Computed values

[r²SCAN] RuFeTe4 in P2/m, monoclinic, at 600 K: lattice contribution to the thermal conductivity parallel to a = 8.9 W/(m K), phonon thermal conductivity along b = 9.6 W/(m K), lattice part of the thermal conductivity along c = 8.2 W/(m K)
[r2SCAN+U] MnGeB2O6 in R-3, rhombohedral, at 600 K: phonon thermal conductivity = 6.2 W/(m K), kL (no isotope scattering) = 6.3 W/(m K), lattice thermal conductivity of a polycrystal with 100 nm grains = 4.9 W/(m K), phononic thermal diffusivity = 1.6 mm²/s, ρc_v = 3.78 MJ/(m³ K), heat-capacity-weighted anharmonic phonon linewidth as a percentage of frequency = 2.2
[r2SCAN+rVV10] CrInSe3 in Pnma, orthorhombic, at 600 K: phonon thermal conductivity = 2.8 W/(m K), kL (no isotope scattering) = 2.8 W/(m K), lattice thermal conductivity of a polycrystal with 100 nm grains = 1.9 W/(m K), phononic thermal diffusivity = 1.8 mm²/s, ρc_v = 1.57 MJ/(m³ K), heat-capacity-weighted anharmonic phonon linewidth as a percentage of frequency = 2.6
[r2SCAN+U] WCoBa2O6 in Fm-3m, cubic, at 600 K: phonon thermal conductivity = 3.0 W/(m K), kL (no isotope scattering) = 3.0 W/(m K), lattice thermal conductivity of a polycrystal with 100 nm grains = 2.5 W/(m K), phononic thermal diffusivity = 1.0 mm²/s, ρc_v = 2.91 MJ/(m³ K), heat-capacity-weighted anharmonic phonon linewidth as a percentage of frequency = 3.9
[r²SCAN] Nd2Sn2O7 in Fd-3m, at 600 K: phonon thermal conductivity = 3.0 W/(m K), kL (no isotope scattering) = 3.0 W/(m K), lattice thermal conductivity of a polycrystal with 100 nm grains = 2.1 W/(m K), phononic thermal diffusivity = 1.0 mm²/s, ρc_v = 2.85 MJ/(m³ K), heat-capacity-weighted anharmonic phonon linewidth as a percentage of frequency = 5.8
[r²SCAN] δ1-lithium zinc phosphate, at 300 K: phonon thermal conductivity = 7.3 W/(m K), kL (no isotope scattering) = 7.4 W/(m K), lattice thermal conductivity of a polycrystal with 100 nm grains = 3.9 W/(m K), phononic thermal diffusivity = 3.1 mm²/s, ρc_v = 2.34 MJ/(m³ K), heat-capacity-weighted anharmonic phonon linewidth as a percentage of frequency = 1.8
[r²SCAN] alpha-sodium aluminate, at 600 K: lattice contribution to the thermal conductivity parallel to a = 13 W/(m K), phonon thermal conductivity along b = 13 W/(m K), lattice part of the thermal conductivity along c = 6.0 W/(m K)
[r2SCAN+rVV10] PaKAs2 in R-3m, rhombohedral, at 600 K: phonon thermal conductivity = 2.9 W/(m K), kL (no isotope scattering) = 2.9 W/(m K), lattice thermal conductivity of a polycrystal with 100 nm grains = 2.3 W/(m K), phononic thermal diffusivity = 2.1 mm²/s, ρc_v = 1.39 MJ/(m³ K), heat-capacity-weighted anharmonic phonon linewidth as a percentage of frequency = 2.2
[r2SCAN+U] PbMnO4B in Pnma, orthorhombic, at 300 K: phonon thermal conductivity = 2.6 W/(m K), kL (no isotope scattering) = 2.7 W/(m K), lattice thermal conductivity of a polycrystal with 100 nm grains = 2.0 W/(m K), phononic thermal diffusivity = 1.1 mm²/s, ρc_v = 2.31 MJ/(m³ K), heat-capacity-weighted anharmonic phonon linewidth as a percentage of frequency = 2.5
[r²SCAN] Ga3In2P3S3 in Pmm2, orthorhombic, at 600 K: phonon thermal conductivity = 3.0 W/(m K), kL (no isotope scattering) = 3.0 W/(m K), lattice thermal conductivity of a polycrystal with 100 nm grains = 2.3 W/(m K), phononic thermal diffusivity = 1.7 mm²/s, ρc_v = 1.73 MJ/(m³ K), heat-capacity-weighted anharmonic phonon linewidth as a percentage of frequency = 3.5
[r2SCAN+rVV10] silicon diselenide in P21/c, monoclinic, at 300 K: lattice contribution to the thermal conductivity parallel to a = 0.63 W/(m K), phonon thermal conductivity along b = 1.3 W/(m K), lattice part of the thermal conductivity along c = 1.7 W/(m K)
[r²SCAN] α-pentalithium gallate, at 300 K: lattice contribution to the thermal conductivity parallel to a = 6.4 W/(m K), phonon thermal conductivity along b = 6.2 W/(m K), lattice part of the thermal conductivity along c = 6.0 W/(m K)
[r2SCAN+U] tetragonal Ca3Mn2Ge3O12 garnet, at 600 K: lattice contribution to the thermal conductivity parallel to a = 2.2 W/(m K), phonon thermal conductivity along b = 2.2 W/(m K), lattice part of the thermal conductivity along c = 1.9 W/(m K)
[r²SCAN] AlNiS2 in I212121, orthorhombic, at 300 K: phonon thermal conductivity = 3.9 W/(m K), kL (no isotope scattering) = 3.9 W/(m K), lattice thermal conductivity of a polycrystal with 100 nm grains = 2.3 W/(m K), phononic thermal diffusivity = 1.9 mm²/s, ρc_v = 2.01 MJ/(m³ K), heat-capacity-weighted anharmonic phonon linewidth as a percentage of frequency = 2.1
[r2SCAN+rVV10] Ba2MgSbAs in Cmc21, at 300 K: lattice contribution to the thermal conductivity parallel to a = 1.8 W/(m K), phonon thermal conductivity along b = 0.90 W/(m K), lattice part of the thermal conductivity along c = 1.5 W/(m K)
[r2SCAN+rVV10] In2Zn2S5 in P63mc, hexagonal, at 300 K: phonon thermal conductivity = 3.3 W/(m K), kL (no isotope scattering) = 3.4 W/(m K), lattice thermal conductivity of a polycrystal with 100 nm grains = 2.3 W/(m K), phononic thermal diffusivity = 1.9 mm²/s, ρc_v = 1.73 MJ/(m³ K), heat-capacity-weighted anharmonic phonon linewidth as a percentage of frequency = 3.6
[r2SCAN+rVV10] ordered InAs0.75P0.25 in Pmm2, orthorhombic, at 600 K: phonon thermal conductivity = 11 W/(m K), kL (no isotope scattering) = 11 W/(m K), lattice thermal conductivity of a polycrystal with 100 nm grains = 3.9 W/(m K), phononic thermal diffusivity = 7.1 mm²/s, ρc_v = 1.49 MJ/(m³ K), heat-capacity-weighted anharmonic phonon linewidth as a percentage of frequency = 2.2
[r²SCAN] RuPrBa2O6 in C2/m, monoclinic, at 300 K: phonon thermal conductivity = 1.9 W/(m K), kL (no isotope scattering) = 1.9 W/(m K), lattice thermal conductivity of a polycrystal with 100 nm grains = 1.7 W/(m K), phononic thermal diffusivity = 0.85 mm²/s, ρc_v = 2.23 MJ/(m³ K), heat-capacity-weighted anharmonic phonon linewidth as a percentage of frequency = 3.9
[r²SCAN] ZnSr2AsN in P21/m, monoclinic, at 600 K: lattice contribution to the thermal conductivity parallel to a = 1.6 W/(m K), phonon thermal conductivity along b = 2.5 W/(m K), lattice part of the thermal conductivity along c = 1.3 W/(m K)
[r²SCAN] WCa2O5 in C2, monoclinic, at 300 K: lattice contribution to the thermal conductivity parallel to a = 5.8 W/(m K), phonon thermal conductivity along b = 4.2 W/(m K), lattice part of the thermal conductivity along c = 6.0 W/(m K)
[r2SCAN+rVV10] CuGa3As2Te2 in P-4m2, at 600 K: phonon thermal conductivity = 6.0 W/(m K), kL (no isotope scattering) = 6.1 W/(m K), lattice thermal conductivity of a polycrystal with 100 nm grains = 3.6 W/(m K), phononic thermal diffusivity = 3.6 mm²/s, ρc_v = 1.66 MJ/(m³ K), heat-capacity-weighted anharmonic phonon linewidth as a percentage of frequency = 1.8
[r²SCAN] In2Si2O7 in C2/m, at 600 K: lattice contribution to the thermal conductivity parallel to a = 4.5 W/(m K), phonon thermal conductivity along b = 3.9 W/(m K), lattice part of the thermal conductivity along c = 4.9 W/(m K)
[r²SCAN] La2Cu2O5 in P42/m, at 300 K: phonon thermal conductivity = 6.7 W/(m K), kL (no isotope scattering) = 6.7 W/(m K), lattice thermal conductivity of a polycrystal with 100 nm grains = 4.2 W/(m K), phononic thermal diffusivity = 2.6 mm²/s, ρc_v = 2.56 MJ/(m³ K), heat-capacity-weighted anharmonic phonon linewidth as a percentage of frequency = 1.9
[r²SCAN] ordered Mg0.75Cd0.25O in Cmmm, orthorhombic, at 600 K: lattice contribution to the thermal conductivity parallel to a = 4.2 W/(m K), phonon thermal conductivity along b = 3.7 W/(m K), lattice part of the thermal conductivity along c = 5.2 W/(m K)